r2SCAN gives Th₂CBiN (No. 67) a total magnetic moment of 0.00 μB/formula unit. HSE06 predicts that CuNiCl₃I (No. 1) (remark: not the ground state) has a total magnetic moment of 3.0 μB/formula unit. r2SCAN gives Fe₇CoN₂ (No. 225) a total magnetic moment of 20.94 μB/formula unit. r2SCAN gives NbTcO₄ (No. 109) a total magnetic moment of 0.00 μB/formula unit. HSE06 gives Eu₂RuH₆ (No. 225) a total magnetic moment of 14.00 μB/formula unit. r2SCAN predicts that ScNbAs₂ (No. 194) has a total magnetic moment of 0.00 μB/formula unit. r2SCAN predicts that LiMgNiH₆ (No. 216) has a total magnetic moment of 0.00 μB/formula unit. MVS gives L12 PtNi₃ (No. 221) a total magnetic moment of 2.92 μB/formula unit. r2SCAN predicts that LiNb₇O₁₂ (No. 14) has a total magnetic moment of 0.00 μB/formula unit. r2SCAN gives Na2SrCo(PO4)2 (P21/c) (remark: the magnetic order is undecided) a total magnetic moment of 0.00 μB/formula unit. r2SCAN predicts that Mn₃As (No. 63) has a total magnetic moment of 0.00 μB/formula unit. rVV10 predicts that Ge₂V₂Te₅ (No. 156) (remark: another spin order may be lower) has a total magnetic moment of 4.37 μB/formula unit. AM05 predicts that OsAlCl6 (R-3m) (remark: not the ground state) has a total magnetic moment of 0.00 μB/formula unit. PBEsol+SOC gives UCoSn (No. 189) a total magnetic moment of 1.63 μB/formula unit. r2SCAN+rVV10 gives AuBr₂F (No. 12) a total magnetic moment of 0.00 μB/formula unit. r2SCAN predicts that Mo2CoB2 (Immm) has a total magnetic moment of 0.00 μB/formula unit. r2SCAN gives Na₅Co₂S₅ (No. 107) a total magnetic moment of 0.00 μB/formula unit. PBEsol gives KCrP₂O₇ (No. 5) (remark: another spin order may be lower) a total magnetic moment of 3.00 μB/formula unit. r2SCAN+D4 gives BSeBr (No. 4) a total magnetic moment of 0.00 μB/formula unit. r2SCAN gives NbCuSi2 (P4/nmm) a total magnetic moment of 0.00 μB/formula unit. r2SCAN gives Hf₇Ti₂Se (No. 187) a total magnetic moment of 0.00 μB/formula unit. r2SCAN+rVV10 predicts that tetragonal TlInTe₂ has a total magnetic moment of 0.00 μB/formula unit. r2SCAN+rVV10 predicts that Y3Sn5Bi2 (Cmmm) has a total magnetic moment of 0.00 μB/formula unit. r2SCAN predicts that Na₄LiInO₄ (No. 59) has a total magnetic moment of 0.00 μB/formula unit.